compound; space group; method; remark; result
Ga2In2Te3S; Fmm2, No. 42; r²SCAN; -; "volume of the conventional unit cell 939.5 Å³; number of atoms in the cell 32"
Zn2Mg3O5; Immm, No. 71; SCAN+rVV10; -; "volume of the conventional unit cell 186.9 Å³; number of formula units Z 2"
PtKCsP2; Cmcm, No. 63; r2SCAN+rVV10; -; "volume of the conventional unit cell (Z = 4) 553.2 Å³; volume per atom 27.66 Å³"
PtCo; P-3m1, No. 164; PET-OMat-S (machine-learned potential); -; "volume of the conventional unit cell (Z = 2) 54.40 Å³; volume per atom 13.60 Å³"
Ta8Si3C; P422, No. 89; HSE; -; "volume of the conventional unit cell 182.7 Å³; number of atoms in the cell 12"
Mg3Hg2Se4Te; Imm2, No. 44; GGA-PBEsol; -; "volume of the conventional unit cell 569.3 Å³; number of formula units Z 2"
GaAlCdSe4; I-4, No. 82; GGA-PBEsol; -; volume of the conventional unit cell (14 atoms) 352.9 Å³
InSe2H; Pc, No. 7; r2SCAN+rVV10; -; "volume of the conventional unit cell 194.3 Å³; number of formula units Z 2"
potassium hexachlorotungstate(IV); Fm-3m, No. 225; PET-MAD-S 1.6 (machine-learned potential); -; volume of the conventional unit cell (Z = 4) 922.4 Å³
LiH3N3C3O3Cl; R3m, No. 160; r²SCAN; -; "volume of the conventional unit cell (hexagonal axes) 489.7 Å³; number of formula units Z 3"
Cu6PdGe; P-6m2, No. 187; MS1; -; "volume of the conventional unit cell 97.09 Å³; number of formula units Z 1"
Ti2BiLiO6; P4mm, No. 99; r2SCAN+D3(BJ)-ATM; -; "volume of the conventional unit cell 124.8 Å³; number of atoms in the cell 10"
TlSbTeO6; P312, No. 149; HSE; -; "volume of the conventional unit cell 152.9 Å³; number of formula units Z 1"
strontium selenogallate; Cccm, No. 66; r2SCAN+D3; -; volume of the conventional unit cell (Z = 4) 742.6 Å³
Zr8SeS3; Imm2; HSEsol; -; "volume of the conventional unit cell 481.3 Å³; number of formula units Z 2; volume per atom 20.06 Å³"
Sr2MgGa7; P-4m2; PET-OMat-S (machine-learned potential); -; "volume of the conventional unit cell 222.9 Å³; number of formula units Z 1"
Mg2SrO3; Immm, No. 71; r²SCAN; -; "volume of the conventional unit cell 146.5 Å³; number of formula units Z 2"
Pd5AuCu4; Amm2; HSE; -; "volume of the conventional unit cell 281.0 Å³; number of formula units Z 2"
β-MnNi; -; PET-OMat-S (machine-learned potential); -; "volume of the conventional unit cell 24.70 Å³; number of atoms in the cell 2"
WTaHf2Si2; P-4m2, No. 115; GGA-PBEsol; -; "volume of the conventional unit cell 101.6 Å³; number of atoms in the cell 6"
CuCsO2; Cmcm, No. 63; r²SCAN; -; volume of the conventional unit cell (16 atoms) 350.7 Å³
Pt2Re2Se5Te3; P3m1, No. 156; r2SCAN+rVV10; doubtful; "volume of the conventional unit cell 277.2 Å³; number of formula units Z 1"
SiNCl; Pca2_1, No. 29; r²SCAN; -; volume of the conventional unit cell (12 atoms) 216.5 Å³
In2SeS; P2_1/m, No. 11; LDA; -; "volume of the conventional unit cell 186.5 Å³; number of atoms in the cell 8"